| Formula | Symmetry | System | Theory | Volume per atom [Å³/atom] |
|---|---|---|---|---|
| GeSn2Te2Se | C2 | - | r²SCAN | 29.9 |
| HfCu | P4/nmm | - | r²SCAN | 16.7 |
| Sr2MgS2Br2 | I4/mmm | - | HSE06 | 27.1 |
| KCuRu2O8 | R-3 | - | r²SCAN | 14.3 |
| Y2Zr2GeSi | P4mm | - | PET-OMat-S (machine-learned potential) | 22.9 |
| Cu5Sn4 | P21/c | - | r²SCAN | 17.5 |
| NiZn3 | I4/mmm | - | rMS-RPBEl | 12.7 |
| Ga4SnSb2Te | I-42m | at p = 8 GPa | r²SCAN | 26.0 |
| Ba3SiO | Imma | - | r2SCAN+rVV10 | 30.3 |
| CdHg4Se3STe | C2221 | under biaxial strain of -2% in the (010) plane | Stillinger-Weber (force field) | 27.9 |
| Ca4CoHf5Ti5SbO28 | P1 | - | r2SCAN+rVV10 | 11.5 |
| C15H11CrNO3 | P-1 | - | r2SCAN+rVV10 | 10.0 |